Simulation summary

## KBC (space group P63/mmc)
PBEsol results
arithmetic mean of the Voigt and Reuss shear moduli: 100.9 GPa
modulus of elasticity (Hill average): 238.7 GPa
c11: 391.2 GPa
c12: 66.74 GPa
c13: -0.60 GPa
c33: 256.2 GPa

## Rh7Zn (space group Fm-3m)
GFN1-xTB (tight binding) results
arithmetic mean of the Voigt and Reuss shear moduli: 80.59 GPa
modulus of elasticity (Hill average): 208.6 GPa
c11: 245.1 GPa
c12: 131.0 GPa
c44: 101.5 GPa
Poisson's ratio (Voigt–Reuss–Hill average): 0.294